A S interstitial (Sᵢ) in InAsS₃ in Cmc2₁ was studied in HSE06 hybrid DFT, where its trap level E_t − E_v (2+/0) equals 0.58 eV and its trap depth E_c − E_t (2+/0) equals 0.92 eV.
A Si-on-N antisite defect (SiN) in melt-quenched amorphous N₄₀O₂₀Si₄₀ (arithmetic mean over sites) was studied in HSE06 hybrid DFT (remark: this method failed its lab check in oxides; a learned potential made the glass), where its trap level E_t − E_v (2+/+) equals 0.35 eV, its trap depth E_c − E_t (2+/+) equals 4.33 eV, its trap level E_t − E_v (+/0) equals 1.88 eV, its trap depth E_c − E_t (+/0) equals 2.81 eV, its trap level E_t − E_v (0/-) equals 1.94 eV and its trap depth E_c − E_t (0/-) equals 2.74 eV.
Within HSE06 hybrid DFT, Sn on In's site in AgIn2PSe2 in I-4m2 is found to have a trap level E_t − E_v (+/0) of 0.85 eV and a trap depth E_c − E_t (+/0) of 0.01 eV.
Within r2SCAN+rVV10 with HSE06 band edges, a missing Ra atom (VRa) in Ra₂SrSe₃ in P3̄m1 is found to have a trap level E_t − E_v (-/2-) of 0.98 eV and a trap depth E_c − E_t (-/2-) of 1.98 eV.
Within r2SCAN with HSE06 band edges, a F-on-O substitution (FO) in BaIn₂O₄ in P2₁/c (on the 4e position, fractional coordinates 0.09, 0.69, 0.45) (remark: further charges may be stable) is found to have a trap level E_t − E_v (+/0) of 2.70 eV and a trap depth E_c − E_t (+/0) of 0.01 eV.
A missing O atom (VO) in Cd₄Al₆MoO₁₆ in I4̄3m (24g site at (0.14, 0.14, 0.57)) was studied in HSE06 hybrid DFT (remark: further charges may be stable), where its trap level E_t − E_v (2+/+) equals 3.06 eV, its trap depth E_c − E_t (2+/+) equals 1.69 eV, its trap level E_t − E_v (+/0) equals 3.24 eV and its trap depth E_c − E_t (+/0) equals 1.50 eV.
Within r2SCAN meta-GGA, the Cl-Mg pair (ClO–MgZr) in monoclinic ZrO₂ in P2₁/c is found to have a trap level E_t − E_v (-/2-) of 4.35 eV.
A missing Er atom (VEr) in NdEr₃S₆ in P2₁/m (on the 2e position, fractional coordinates 0.44, 0.25, 0.33) was studied in r2SCAN with HSE06 band edges (remark: further charges may be stable; 4f levels left out), where its trap level E_t − E_v (+/-) equals 0.72 eV, its trap depth E_c − E_t (+/-) equals 1.08 eV, its trap level E_t − E_v (-/3-) equals 1.02 eV and its trap depth E_c − E_t (-/3-) equals 0.78 eV.